Calculated properties

formula	space group	theory	remark	result	experiment
La₅B₂N₆	C2/m, no. 12	r²SCAN	-	ΔE_hull 0.0 meV/atom; cohesive energy (E_coh) 6.21 eV per atom; density of states at the Fermi level 0.09 per eV per atom; γ_band 2.9 mJ/(mol K²); ρ 6.56 g cm⁻³	La5B2N6 (monoclinic): density 6.55 g/cm³ (X-ray density)
Sn₄TeSeS₂	P2/m, no. 10	r²SCAN+rVV10	-	ΔE_hull 79 meV/atom; cohesive energy (E_coh) 3.52 eV per atom; density of states at the Fermi level 0.02 per eV per atom; γ_band 0.40 mJ/(mol K²); ρ 5.82 g cm⁻³; ΔH_f (incl. SOC) -0.361 eV per atom	-
Sn₇Te₁₀	R-3m, no. 166	r²SCAN+rVV10	-	ΔE_hull 2 meV/atom; cohesive energy (E_coh) 3.14 eV per atom; density of states at the Fermi level 0.48 per eV per atom; γ_band 19.2 mJ/(mol K²); ρ 6.49 g cm⁻³; ΔH_f (incl. SOC) -0.236 eV per atom	-
Mg2Mn3TiS8	C2/m	r²SCAN	-	ΔE_hull 62 meV/atom; cohesive energy (E_coh) 4.18 eV per atom; density of states at the Fermi level 0.22 per eV per atom; γ_band 7.3 mJ/(mol K²); ρ 3.12 g cm⁻³	-
CaSc₂S₃	P-3m1, no. 164	r²SCAN	-	ΔE_hull 26 meV/atom; cohesive energy (E_coh) 5.38 eV per atom; density of states at the Fermi level 0.33 per eV per atom; γ_band 4.68 mJ/(mol K²); ρ 3.26 g cm⁻³	-
SrCaIrO₆	P-31c, no. 163	r²SCAN	-	ΔE_hull 164 meV/atom; cohesive energy (E_coh) 4.82 eV per atom; density of states at the Fermi level 0.52 per eV per atom; γ_band 11.07 mJ/(mol K²); ρ 5.10 g cm⁻³; ΔH_f (incl. SOC) -1.715 eV per atom	-
NaSn₂Sb₂	R-3m, no. 166	r²SCAN+rVV10	-	ΔE_hull 6 meV/atom; cohesive energy (E_coh) 2.93 eV per atom; density of states at the Fermi level 0.45 per eV per atom; γ_band 5.35 mJ/(mol K²); ρ 5.54 g cm⁻³; ΔH_f (incl. SOC) -0.201 eV per atom	-
Ba₂SiAsP	Pmmn, no. 59	r²SCAN+rVV10	-	ΔE_hull 129 meV/atom; cohesive energy (E_coh) 4.17 eV per atom; density of states at the Fermi level 0.22 per eV per atom; γ_band 2.65 mJ/(mol K²); ρ 4.58 g cm⁻³	-
Hf3AlN	Cmcm	r²SCAN	-	ΔE_hull 0.0 meV/atom; cohesive energy (E_coh) 6.54 eV per atom; density of states at the Fermi level 0.46 per eV per atom; γ_band 5.45 mJ/(mol K²); ρ 11.52 g cm⁻³; ΔH_f (incl. SOC) -1.054 eV per atom	Hf3AlN (phase not stated): density 11.2 g/cm³ (ceramic)
BaIrPdIn₂	P4/nmm, no. 129	r²SCAN	-	ΔE_hull 40 meV/atom; cohesive energy (E_coh) 4.12 eV per atom; density of states at the Fermi level 0.57 per eV per atom; γ_band 6.75 mJ/(mol K²); ρ 9.16 g cm⁻³; ΔH_f (incl. SOC) -0.502 eV per atom	-
MnPd₈Au₂	C2/m, no. 12	r²SCAN	-	ΔE_hull 2 meV/atom; cohesive energy (E_coh) 4.08 eV per atom; density of states at the Fermi level 0.79 per eV per atom; γ_band 20.5 mJ/(mol K²); ρ 12.76 g cm⁻³; ΔH_f (incl. SOC) -0.185 eV per atom	-
TiNbSnN	P-6m2, no. 187	r²SCAN	-	ΔE_hull 132 meV/atom; cohesive energy (E_coh) 5.72 eV per atom; density of states at the Fermi level 0.43 per eV per atom; γ_band 4.04 mJ/(mol K²); ρ 7.58 g cm⁻³; ΔH_f (incl. SOC) -0.924 eV per atom	-
Ca₃Pa₂PuAs₆	C2/m, no. 12	r²SCAN+rVV10	-	ΔE_hull 15 meV/atom; cohesive energy (E_coh) 4.93 eV per atom; density of states at the Fermi level 0.57 per eV per atom; γ_band 16.2 mJ/(mol K²); ρ 6.87 g cm⁻³; ΔH_f (incl. SOC) -1.411 eV per atom	-
YSc4Sb5	Immm	r²SCAN+rVV10	-	ΔE_hull 14 meV/atom; cohesive energy (E_coh) 4.69 eV per atom; density of states at the Fermi level 0.14 per eV per atom; γ_band 3.2 mJ/(mol K²); ρ 5.59 g cm⁻³; ΔH_f (incl. SOC) -1.173 eV per atom	-
Mg2Rh	P-62m	r²SCAN	-	ΔE_hull 54 meV/atom; cohesive energy (E_coh) 3.33 eV per atom; density of states at the Fermi level 0.32 per eV per atom; γ_band 2.28 mJ/(mol K²); ρ 5.00 g cm⁻³	-
ErCuSb₂	P4/nmm, no. 129	r²SCAN	4f levels left out	ΔE_hull 9 meV/atom; density of states at the Fermi level 0.29 per eV per atom; γ_band 2.76 mJ/(mol K²); ρ 8.82 g cm⁻³; ΔH_f (incl. SOC) -0.660 eV per atom	-
Dy9Sb5O5	P4/n	r²SCAN	4f levels left out	ΔE_hull 0.0 meV/atom; density of states at the Fermi level 0.23 per eV per atom; γ_band 10.3 mJ/(mol K²); ρ 8.38 g cm⁻³; ΔH_f (incl. SOC) -2.462 eV per atom	-
IrV₃Te₈	C2/m, no. 12	r²SCAN+rVV10	-	ΔE_hull 85 meV/atom; cohesive energy (E_coh) 3.95 eV per atom; density of states at the Fermi level 0.37 per eV per atom; γ_band 10.3 mJ/(mol K²); ρ 7.28 g cm⁻³; ΔH_f (incl. SOC) -0.405 eV per atom	-
Co₄RhIr	F-43m, no. 216	r²SCAN	-	ΔE_hull 1 meV/atom; cohesive energy (E_coh) 5.26 eV per atom; density of states at the Fermi level 0.61 per eV per atom; γ_band 8.64 mJ/(mol K²); ρ 12.22 g cm⁻³; ΔH_f (incl. SOC) -0.010 eV per atom	-
Ba₂Sr₆RhIr	Fm-3m, no. 225	r²SCAN	-	ΔE_hull 75 meV/atom; cohesive energy (E_coh) 2.86 eV per atom; density of states at the Fermi level 0.52 per eV per atom; γ_band 12.2 mJ/(mol K²); ρ 4.14 g cm⁻³; ΔH_f (incl. SOC) -0.103 eV per atom	-
Sr₂Ag₄Sn₃Ge	P-4m2, no. 115	r²SCAN	-	ΔE_hull 55 meV/atom; cohesive energy (E_coh) 3.19 eV per atom; density of states at the Fermi level 0.40 per eV per atom; γ_band 9.4 mJ/(mol K²); ρ 6.96 g cm⁻³; ΔH_f (incl. SOC) -0.322 eV per atom	-
NiPd2Cu	R-3m	r²SCAN	-	ΔE_hull 59 meV/atom; cohesive energy (E_coh) 4.20 eV per atom; density of states at the Fermi level 0.73 per eV per atom; γ_band 6.88 mJ/(mol K²); ρ 10.48 g cm⁻³	-
Fr3Co2Br8	R-3m	r²SCAN+U+rVV10	-	ΔE_hull 66 meV/atom; density of states at the Fermi level 0.66 per eV per atom; γ_band 20.2 mJ/(mol K²); ρ 4.92 g cm⁻³; ΔH_f (incl. SOC) -1.222 eV per atom	-
SrMnCuGe₂	I-4m2, no. 119	r²SCAN	-	ΔE_hull 12 meV/atom; cohesive energy (E_coh) 3.79 eV per atom; density of states at the Fermi level 0.21 per eV per atom; γ_band 2.45 mJ/(mol K²); ρ 6.00 g cm⁻³	-
NbZn₁₅	P-6m2, no. 187	r²SCAN	-	ΔE_hull 61 meV/atom; cohesive energy (E_coh) 1.78 eV per atom; density of states at the Fermi level 0.40 per eV per atom; γ_band 15.2 mJ/(mol K²); ρ 7.67 g cm⁻³	-
Ba₂PdBi₂	C2/m, no. 12	r²SCAN+rVV10	-	ΔE_hull 57 meV/atom; cohesive energy (E_coh) 3.71 eV per atom; density of states at the Fermi level 0.47 per eV per atom; γ_band 5.50 mJ/(mol K²); ρ 7.93 g cm⁻³; ΔH_f (incl. SOC) -0.898 eV per atom	-
Sr₃In₄Sn₄	Immm, no. 71	r²SCAN	-	ΔE_hull 60 meV/atom; cohesive energy (E_coh) 3.01 eV per atom; density of states at the Fermi level 0.36 per eV per atom; γ_band 9.2 mJ/(mol K²); ρ 5.84 g cm⁻³; ΔH_f (incl. SOC) -0.464 eV per atom	-
Zr₃Cu	Imm2, no. 44	r²SCAN	-	ΔE_hull 63 meV/atom; cohesive energy (E_coh) 5.27 eV per atom; density of states at the Fermi level 0.83 per eV per atom; γ_band 7.80 mJ/(mol K²); ρ 6.89 g cm⁻³	-
Ba₃MnN₄	Pbca, no. 61	r²SCAN	-	ΔE_hull 0.0 meV/atom; cohesive energy (E_coh) 4.41 eV per atom; density of states at the Fermi level 0.47 per eV per atom; γ_band 8.88 mJ/(mol K²); ρ 5.53 g cm⁻³	-
WFeNi14	P4/mmm	r²SCAN	-	ΔE_hull 43 meV/atom; cohesive energy (E_coh) 4.87 eV per atom; density of states at the Fermi level 1.09 per eV per atom; γ_band 41.0 mJ/(mol K²); ρ 10.1 g cm⁻³; ΔH_f (incl. SOC) -0.009 eV per atom	-
Sc₂MoRh₉	P4/mmm, no. 123	r²SCAN	-	ΔE_hull 15 meV/atom; cohesive energy (E_coh) 5.74 eV per atom; density of states at the Fermi level 0.89 per eV per atom; γ_band 25.2 mJ/(mol K²); ρ 10.58 g cm⁻³	-
GdNi₄Au	F-43m, no. 216	r²SCAN	-	ΔE_hull 35 meV/atom; cohesive energy (E_coh) 4.66 eV per atom; density of states at the Fermi level 0.79 per eV per atom; γ_band 11.22 mJ/(mol K²); ρ 11.64 g cm⁻³; ΔH_f (incl. SOC) -0.322 eV per atom	-